Computed values

formula, space group, case, method, result
SnS (tin monosulfide), P4/nmm, 119Sn Mössbauer spectrum, r²SCAN+rVV10, isomer shift against CaSnO3 or SnO2 (Sn) 3.43 mm/s; quadrupole splitting (Sn) 1.62 mm/s; field gradient Vzz (Sn) -19.6 ×10²¹ V/m²; field gradient's asymmetry (Sn) 0.00
AgGeIrO6, C2/c, -, r2SCAN meta-GGA, elastic constant (C44) 24.3 GPa; elastic constant (C55) 31.0 GPa; elastic constant (C66) 63.0 GPa; elastic constant (C15) 4.4 GPa; elastic constant (C25) 4.5 GPa; elastic constant (C35) 7.6 GPa